Computed values

Calculations on Bi<sub>5</sub>MnFe<sub>4</sub>O<sub>15</sub> in P1 with r2SCAN+U shifted to the HSE06 gap yield a n<sub>∞</sub> of 2.42, an ion-clamped dielectric constant of 5.83, an index of refraction n for 589 nm light of 2.53, a double refraction at long wavelengths of 0.090, a birefringence at 589 nm of 0.110 and a direct optical absorption onset E<sub>onset</sub> at 1 μm⁻¹ of 3.27 eV.